DFT results

formula	space group	method	remark	result	lab value
amorphous Ge₁₃Se₇₇Si₁₀	-	a learned potential	-	specific mass 3.696 g/cm3; number of atoms per unit volume 30.470 atoms/nm³; average CN 2.462	-
barium lead sulfide (BaPb₂S₃)	Immm	r2SCAN+rVV10	-	volumetric mass density 6.33 g/cm3; energy relative to the most stable decomposition products 10 meV atom⁻¹; E_coh 4.20 eV per atom	-
molybdenum gallium boride (MoGa₂B)	Cmcm	r2SCAN	-	volumetric mass density 8.03 g/cm3; energy relative to the most stable decomposition products 436 meV atom⁻¹; E_coh 4.22 eV per atom; density of states at the Fermi level 0.45 per eV per atom	-
lanthanum tin oxide (La₆Sn₃O₂)	I4/mmm	r2SCAN+rVV10	-	volumetric mass density 6.39 g/cm3; energy relative to the most stable decomposition products 34 meV atom⁻¹; E_coh 5.50 eV per atom; density of states at the Fermi level 0.48 per eV per atom	-
amorphous SiO₂-ZrO₂-ZnO (23 mol% ZrO₂ and 11 mol% ZnO, balance SiO₂)	-	r2SCAN+rVV10	a learned potential made the glass	gravimetric density 3.139 g/cm3; Young's modulus (Y) 73.955 GPa; mean coordination of the cations 4.392; mean nearest-neighbour bond distance 1.799 Å; E_form -2.999 eV per atom	-
YSc₁₂In₃ intermetallic	P4/mmm	r2SCAN	-	volumetric mass density 4.18 g/cm3	-
Pr2Rh3Si	R-3m	r2SCAN	-	volumetric mass density 9.33 g/cm3; energy relative to the most stable decomposition products 58 meV atom⁻¹; density of states at the Fermi level 0.50 per eV per atom	-
MgCoO2	P21/m	r2SCAN+U	-	volumetric mass density 5.04 g/cm3; energy relative to the most stable decomposition products 4 meV atom⁻¹	-
lead rhodium sulfide (PbRh₂S₆)	P3̄1m	r2SCAN	-	volumetric mass density 5.759 g/cm3; average nearest-neighbor distance 2.316 Å; unit-cell parameter a 6.751 Å; cell length c 4.423 Å; average distance from the Rh site to its 6 nearest neighbors 2.421 Å	-
yttrium nickel hafnium oxide (Y₂NiHfO₆)	P2₁/c	r2SCAN+U	-	volumetric mass density 7.06 g/cm3; energy relative to the most stable decomposition products 49 meV atom⁻¹	-
calcium iridium oxide (Ca₄IrO₆)	R3̄c	r2SCAN	-	volumetric mass density 5.33 g/cm3; energy relative to the most stable decomposition products 31 meV atom⁻¹; E_coh 5.54 eV per atom; density of states at the Fermi level 0.07 per eV per atom	-
α-Cu₃(AsO₄)₂	P2₁/c	r2SCAN+U	-	volumetric mass density 5.24 g/cm3; energy relative to the most stable decomposition products -20 meV atom⁻¹	density 5.18 g/cm³ (lammerite)
AsF3	Pna21	r2SCAN+rVV10	-	volumetric mass density 3.65 g/cm3; E_coh 3.73 eV per atom	-
YCu3S3	R-3	r2SCAN	-	volumetric mass density 5.10 g/cm3; energy relative to the most stable decomposition products -3 meV atom⁻¹; E_coh 4.54 eV per atom	YCu3S3 (trigonal, P-3): density 4.9 g/cm³ (X-ray)
epsilon-Fe₂O₃	-	r2SCAN+U	-	volumetric mass density 4.97 g/cm3; energy relative to the most stable decomposition products 34 meV atom⁻¹	Fe2O3 (α, R-3c): density 5.24 g/cm³ (mineral)
NdNiGa2	Cmmm	r2SCAN	-	volumetric mass density 7.53 g/cm3; energy relative to the most stable decomposition products -20 meV atom⁻¹; density of states at the Fermi level 0.56 per eV per atom	-